Calculated properties

tetragonal germanium oxide, temperature: 900, bands: hse06, doping: 21 / r²SCAN's bands fitted to HSE06's (with spin-orbit coupling) / signed HSE06+SOC energy gap of the underlying bands (negative = overlap) 3.82 eV
CaPb4Se5 in I4/m, temperature: 600, bands: hse06, doping: 19 / r²SCAN's bands fitted to HSE06's (with spin-orbit coupling) / signed HSE06+SOC energy gap of the underlying bands (negative = overlap) 0.91 eV